KWF5 in C2/c
functional: r²SCAN+U shifted to the HSE06 gap
computed onset above band gap: 1.64 eV
onset of direct absorption at 10 per μm: 4.27 eV
direct absorption at 589 nm: 0.00 per μm
efficiency of an ideal solar cell 0.5 μm thick by direct absorption: 0.2 %

CaZrN2 in R-3m
functional: DFT-PBEsol
bulk modulus: 175 GPa

Zr9Mo4B in P63/mmc, (21-30) surface
functional: DFT-r2SCAN
surface energy: 2.12 J/m2

Hf2Mn in Fd-3m
functional: DFT-r2SCAN
log moment slope with log volume: 1.55
hydrostatic bulk modulus: 98.3 GPa

Rh3SnBi2 in Cmcm
functional: DFT-r2SCAN
nearest neighbours (Rh–Sn): 2.69 Å
nearest neighbours (Rh–Bi): 2.75 Å

Ba2TiSe4 in P21/m, electrons
functional: r²SCAN+SOC
highest power factor over relaxation time (300 K): 7.3 ×10¹⁰ W/(m K² s)
highest power factor over relaxation time (600 K): 11 ×10¹⁰ W/(m K² s)
highest power factor over relaxation time (900 K): 13 ×10¹⁰ W/(m K² s)

KAlTe2 in I4/mcm, electrons in the conduction band
functional: r²SCAN+SOC
Seebeck coefficient at 600 K (doping 1e+18 per cm³): -459 μV/K
Seebeck coefficient at 600 K (doping 1e+19 per cm³): -267 μV/K
Seebeck coefficient at 600 K (doping 1e+20 per cm³): -119 μV/K
Seebeck coefficient at 600 K (doping 1e+21 per cm³): -66 μV/K

manganese monogermanide (MnGe) in P213, Sc at infinite dilution
functional: DFT-r2SCAN
remark: it replaces Mn; with a chemical potential of -0.31 eV for the replaced atom
heat of solution from its element: -0.97 eV

PbZn5S5Se in P3m1
functional: DFT-PBEsol
electron effective mass: 0.97 m_e

Y4Bi2Sb in I-42d
functional: r²SCAN+rVV10
mean Bader basin volume (Y): 18.7 Å³
mean Bader basin volume (Bi): 42.6 Å³
mean Bader basin volume (Sb): 41.5 Å³

silver indium telluride (AgInTe2) in I-42d
functional: HSE06+D3
magnetic moment: 0.00 μB/atom

FeAuF6 in R-3
functional: r²SCAN+U
electron mass (in the ab plane): 5.0 m_e
electron mass (along c): 2.1 m_e

Mg5RhPt4 in P4/mmm
functional: DFT-r2SCAN
colour CIELAB (L*): 86
colour CIELAB (a*): 1
colour CIELAB (b*): 6
colour CIELAB (C*): 6

La3YBi2 in P-4m2
functional: r²SCAN+rVV10
field gradient Vzz (Y): -4.89 ×10²¹ V/m²
field gradient's asymmetry (Y): 0.00
field gradient Vzz (Bi): -8.16 ×10²¹ V/m²
field gradient's asymmetry (Bi): 0.07
quadrupole coupling size (Bi): 83.3 MHz
highest NQR line (Bi): 13.9 MHz

BaSr2Ca3As6 in R32
functional: DFT (LDA)
shear modulus (Hill average): 28.22 GPa
Young's modulus (Hill average): 70.96 GPa
highest zone-centre vibration of the computed cell: 233.2 cm⁻¹
energy of mixing from BaCaAs2 and SrCaAs2 in the P-6m2 structure: 6.734 meV/atom
Poisson's ratio (Hill average): 0.257
longitudinal speed of sound in a polycrystal: 4.422 km/s

MgZnMo2P4 in P-3m1
functional: AM05
computed band gap: 0.00 eV

AgMgCo2F8 in Amm2
functional: r²SCAN+U
mean on site force constant (Ag): 188 N/m
mean on site force constant (Mg): 179 N/m
mean on site force constant (Co): 196 N/m
mean on site force constant (F): 101 N/m

ZnWO3 in Fddd
functional: r²SCAN+U
formation energy: -1.80 eV/atom

SiS glass (atomic ratio Si:S = 50:50)
functional: r²SCAN+rVV10
remark: a learned potential made the glass; its conductivities tend to be high
Cahill-Pohl minimum thermal conductivity at 300 K: 0.58 W/(m K)
Cahill-Pohl minimum thermal conductivity at high temperature: 0.61 W/(m K)
longitudinal speed of sound: 4.39 km/s
transverse speed of sound: 2.53 km/s

V4W2Al3 in P-1
functional: DFT-r2SCAN
elastic constant (C11): 386 GPa
elastic constant (C12): 81.3 GPa
elastic constant (C13): 100 GPa
elastic constant (C22): 329 GPa
elastic constant (C23): 135 GPa
elastic constant (C33): 336 GPa

FeB-type manganese monoboride in Pnma, (110)-oriented surface
functional: DFT-r2SCAN
work function: 4.50 eV

aluminum phosphate (AlPO4) in F-43m, using the AlVO4 cell parameters
functional: HSE06+BSE
binding energy of the lowest direct exciton: 1.627 eV
refractive index at 589 nm with excitons: 1.522
experiment: unstrained AlPO4 (berlinite, P3121): refractive index = 1.524 (mean of ordinary and extraordinary indices, wavelength not clearly stated)

Nb4CS5 in C2/m
functional: DFT-r2SCAN
computed band gap: 0.00 eV

InGeTe2 in R-3m
functional: r²SCAN+rVV10
bulk modulus: 53 GPa